Calculated properties

At the r2SCAN+rVV10 level, BaYCuSe3 (space group Cmcm) (at 600 K) shows a median heat-carrier speed in the least thermally conductive direction of 1.8 km/s and a median lifetime of the phonons responsible for heat conduction along the hardest heat-flow direction of 7.7 ps. At the r²SCAN level, Zn6As5 (space group R-3c) shows a Bader volume averaged over Zn sites of 14.6 Å3 and a Bader volume averaged over As sites of 24.7 Å3. According to r²SCAN, Ba3Ni4Ge4 (space group Immm) has a density of 6.52 g cm⁻³. According to r²SCAN, the 197Au Mössbauer spectrum of YScAgAu (space group F-43m) has a nuclear quadrupole splitting of Au of 0.00 mm/s. According to r²SCAN, Cu7Ag (space group Cmmm) (remark: metallic, and in good metals electrons carry most of the heat) has a Pugh ratio (K/G) of 3.32, a longitudinal acoustic velocity of 4.77 km/s, a transverse acoustic velocity of 2.21 km/s, an average speed of sound of 2.49 km/s, a Θ_D of 322 K and a κ_min of 0.96 W m-1 K-1. According to r2SCAN+D3(BJ), TeO2 (space group C2/c) (+3% shear strain between [100] and [010]) has a hole effective mass (harmonic mean over directions) of 0.985 m₀, a total energy per atom referenced to zero strain of 0.789 meV atom⁻¹ and a shear stress τ of 0.536 GPa. According to r²SCAN, Cu10Al3 (space group P63/m) has a reflectance at a wavelength of 450 nm of 46 %, a reflectance at a wavelength of 550 nm of 71 %, a reflectance at a wavelength of 633 nm of 85 % and a reflectance at a wavelength of 650 nm of 86 %. At the r²SCAN level, Pd2InGa (space group P63/mmc) shows a shear modulus μ of 45.4 GPa, a modulus of elasticity of 122 GPa, a Poisson coefficient of 0.34, a density of 9.62 g cm⁻³, a K of 125 GPa and a universal anisotropic index of 0.68.